Q: What does rigid-ion Morse (force field) give for Cu2SrO2 in I41/amd (remark: doubtful: it relaxed to a cell whose proportions differ from the given one's by over 8%)?
A: The cell volume is 273.3 Å³ and the number of atoms in the cell is 20.

Task: estimate the DFT-r2SCAN result for W2P3 in C2/m.
Answer: cell volume 311.2 Å³, number of atoms in the cell 20 and volume per atom 15.56 Å³

Q: What does r2SCAN+rVV10 give for RhPd2Te2 in Ibam?
A: The cell volume (Z = 4) is 383.8 Å³.

Q: What does DFT (LDA) give for CaSrTe6 in P-4?
A: The cell volume is 236.7 Å³ and the number of formula units Z is 1.

Q: What does r2SCAN+rVV10 give for ZnB2C8N8 in P-3m1?
A: The cell volume is 283.3 Å³ and the number of formula units Z is 1.

Task: estimate the r2SCAN+D3(BJ)-ATM result for GaAu6Pd in I4/mmm.
Answer: cell volume 268.2 Å³ and number of atoms in the cell 16

Q: What does DFT-HSE06 give for Ge5SSe2Te2 in R3m?
A: The cell volume (hexagonal axes) is 732.1 Å³, the number of formula units Z is 3 and the volume per atom is 24.40 Å³.

Task: estimate the DFT-PBEsol result for MnFe2PtNi2 in Pmmm.
Answer: cell volume (Z = 1) 71.79 Å³

Task: estimate the DFT-r2SCAN result for Y2Ru2O7 in Fd-3m.
Answer: cell volume 1046 Å³, number of atoms in the cell 88 and volume per atom 11.89 Å³

Task: estimate the r2SCAN+U result for BaMo3O10 in P21/c.
Answer: cell volume 777.3 Å³ and number of formula units Z 4

Task: estimate the PET-OMat-S (machine-learned potential) result for cubic SnBaO3 in Pm-3m.
Answer: cell volume 73.51 Å³ and number of atoms in the cell 5

Task: estimate the DFT-PBEsol result for CuNi5 in P4/mmm.
Answer: cell volume (6 atoms) 63.10 Å³

Q: What does revTPSS give for Ti2Mn3Sb in P-3m1?
A: The cell volume is 81.18 Å³ and the number of formula units Z is 1.

Q: What does DFT-r2SCAN give for Y2CF2 in P-3m1?
A: The cell volume (Z = 1) is 73.50 Å³.

Task: estimate the PET-MAD-S 1.6 (machine-learned potential) result for TaP in Cmcm.
Answer: cell volume (8 atoms) 119.6 Å³

Q: What does DFT-r2SCAN give for Li10Ir4Ga5 in R-3m?
A: The cell volume (hexagonal axes, Z = 3) is 767.8 Å³ and the volume per atom is 13.47 Å³.

Q: What does DFT-r2SCAN give for Ru2TmGe2 in I4/mmm?
A: The cell volume is 173.2 Å³, the number of atoms in the cell is 10 and the volume per atom is 17.32 Å³.

Task: estimate the r2SCAN+rVV10 result for C19H15NO2 in P-1.
Answer: cell volume (Z = 2) 686.7 Å³

Task: estimate the GFN1-xTB (tight binding) result for GaB3N2As2 in P3m1.
Answer: cell volume 102.3 Å³ and number of formula units Z 1

Task: estimate the rigid-ion Morse (force field) result for orthorhombic SnSrO3 in Pnma.
Answer: cell volume 267.2 Å³, number of formula units Z 4 and volume per atom 13.36 Å³

Q: What does DFT-PBEsol give for InMg in Pm-3m?
A: The cell volume is 45.39 Å³, the number of atoms in the cell is 2 and the volume per atom is 22.70 Å³.

Q: What does DFT-r2SCAN give for ZrCaK2S4 in P2/m?
A: The cell volume (Z = 1) is 198.6 Å³.

Q: What does DFT (LDA) give for AlIn3P3Sb in Cm?
A: The cell volume (16 atoms) is 407.6 Å³.

Task: estimate the PET-MAD-S 1.6 (machine-learned potential) result for Zn3MgTe4 in P63mc.
Answer: cell volume (16 atoms) 476.2 Å³

Task: estimate the DFT-PBEsol result for Al5P2As3 in Imm2.
Answer: cell volume 438.0 Å³, number of formula units Z 2 and volume per atom 21.90 Å³

Q: What does DFT-r2SCAN give for BaSi2 in P63/mmc?
A: The cell volume (Z = 2) is 151.9 Å³ and the volume per atom is 25.31 Å³.

Task: estimate the DFT-PBEsol result for AgGe2P3 in Cm.
Answer: cell volume 247.9 Å³ and number of atoms in the cell 12

Task: estimate the DFT-r2SCAN result for half-Heusler NiLuSb.
Answer: cell volume 241.2 Å³ and number of formula units Z 4

Q: What does r2SCAN+D3(BJ) give for ZnS2C2Se6F6 in R-3?
A: The cell volume (hexagonal axes) is 996.9 Å³ and the number of atoms in the cell is 51.

Q: What does PET-OMAD-S (machine-learned potential) give for Nb4Ta2As3Sb3 in Cm?
A: The cell volume is 455.5 Å³ and the number of atoms in the cell is 24.

Q: What does optB86b-vdW give for Hf2ScB2N2 in R-3m?
A: The cell volume (hexagonal axes) is 226.2 Å³, the number of atoms in the cell is 21 and the volume per atom is 10.77 Å³.

Task: estimate the DFT-PBEsol result for Mg2Ti2Pt3 in I4/mmm.
Answer: cell volume (14 atoms) 225.4 Å³